Calculated properties

When tetragonal B2Ta3 (space group P4/mbm, No. 127) is calculated with r²SCAN (remark: without LO-TO splitting), the highest-frequency Γ mode without LO–TO splitting is 614 cm^-1.
When the (001) surface of RbCON4H (space group P-1) (ending in O over C, from the bulk band edges) is calculated with HSE, the surface electron affinity is 0.9 eV.
We ran r2SCAN+rVV10 shifted to the HSE06 gap on orthorhombic Br2Cl2Pa (space group Cmmm, No. 65) and found that its refractive index in the long-wavelength limit is 1.87, its clamped-ion dielectric permittivity ε(∞) is 3.51, its refractive index at 589 nm is 1.94, its long-wavelength Δn is 0.197, its refractive-index anisotropy at 589 nm is 0.280 and its νd is 14.
We ran r2SCAN+rVV10 on triclinic C10H18Cl3N2O5Tb (space group P-1, No. 2) (remark: 4f levels left out) and found that its energy above the convex hull is 136 meV per atom and its density is 2.10 g cm⁻³.
When Co3Ga (space group I4/mmm) is calculated with DFT-LDA (remark: doubtful: it includes the strain energy of another functional's geometry), the ΔHf is -0.1 eV/atom.
When P6/mmm LaGa2(10-12) on Pm-3m SrZrO3(100), fit 2 is calculated with r2SCAN+rVV10 with HSE06 band edges (remark: this method failed a lab check: a barrier's change between two metals on one substrate), the φBn is 0.971 eV and the φBp is 3.88 eV.
We ran r2SCAN+rVV10 on orthorhombic O5Pb2Ti (space group Pbam, No. 55) and found that its density is 7.99 g cm⁻³, its ΔE vs. competing phases is 74 meV per atom and its cohesive energy per atom is 5.11 eV/atom.
When tetragonal BiGa2Hf5 (space group I4/mcm, No. 140) is calculated with r²SCAN, the nearest-neighbour bond length d(Hf–Ga) is 2.79 angstrom and the nearest-neighbour bond length d(Hf–Bi) is 3.01 angstrom.
When orthorhombic AcCuMg2 (space group Cmcm, No. 63) is calculated with r²SCAN, the incompressibility is 44 GPa.
We ran r2SCAN+rVV10 on rhombohedral BCl12La7 (space group R-3, No. 148) and found that its unscreened plasma frequency is 0.72 eV, its rms electron group velocity at EF is 1.76 ×10⁵ m/s, its ρ·λ is 190 ×10⁻¹⁶ Ω m², its ωp,min is 0.51 eV, its maximum plasma frequency is 1.01 eV and its best-axis ρλ is 110 ×10⁻¹⁶ Ω m².
We ran r2SCAN+rVV10 on a-Ta0.5Hf0.28Al0.22O2.14 (remark: a learned potential made the glass; this method failed its lab check; its conductivities tend to be low) and found that its κAF at 100 K is 0.364 W/m·K, its κAF at 150 K is 0.504 W/m·K, its κAF at 200 K is 0.612 W/m·K, its κAF at 250 K is 0.693 W/m·K, its κAF at 400 K is 0.835 W/m·K and its κAF at 500 K is 0.882 W/m·K.
When Ca2RhGa12 (space group P4/mmm) is calculated with r²SCAN, the orbital-resolved DOS at EF for Ca 3d (eV⁻¹ per Ca atom) is 0.32, the orbital-resolved DOS at EF for Rh 4d (eV⁻¹ per Rh atom) is 0.29, the orbital-resolved DOS at EF for Ga 4s (eV⁻¹ per Ga atom) is 0.039 and the orbital-resolved DOS at EF for Ga 4p (eV⁻¹ per Ga atom) is 0.24.
When AuAgCu2 (space group P4/mmm) is calculated with EAM (force field), the Hill shear modulus is 28.10 GPa, the Hill Young's modulus EH is 78.47 GPa, the single-crystal elastic constant C11 is 174.6 GPa, the single-crystal elastic constant C12 is 101.2 GPa, the single-crystal elastic constant C13 is 123.4 GPa and the single-crystal elastic constant C33 is 122.1 GPa.
When rhombohedral Cs2S9Ti2 (space group R3, No. 146) is calculated with HSE, the calculated min. direct gap is 2.02 eV and the calculated band gap including spin-orbit coupling is 2.02 eV.
When the (100) tetragonal CuFeSb surface (space group P4/nmm, No. 129) (9.6 Å film) is calculated with r2SCAN+rVV10 (remark: doubtful: it includes the strain energy of another functional's geometry), the surface energy σ is 1.4 J/m^2.
When Sc5Pd4Al (space group P4/mmm) is calculated with r²SCAN, the electric field gradient (EFG) Vzz at aluminum nuclei is -0.82 ×10²¹ V/m², the asymmetry parameter of the electric field gradient at Al is 0.00, the Al NQCC (absolute value) is 2.89 MHz and the highest NQR transition frequency for Al is 0.868 MHz.